LaYRu intermetallic [I4mm, #107]
functional: r²SCAN+rVV10
energy above hull: 79 meV/atom
cohesive energy: 5.31 eV/atom
states at Fermi level: 0.47 per eV per atom
unenhanced Sommerfeld coefficient: 3.30 mJ/(mol K²)
density: 6.77 g/cm³